- cobalt monogermanide (CoGe) (#62): r²SCAN G 99 GPa, elastic modulus 244 GPa
- NiAs-type chromium antimonide: r²SCAN G 49 GPa, elastic modulus 121 GPa
- Li5HS2 (#194): PBE G 30 GPa, elastic modulus 71 GPa
- YScPd2 (#225): r²SCAN G 25 GPa, elastic modulus 71 GPa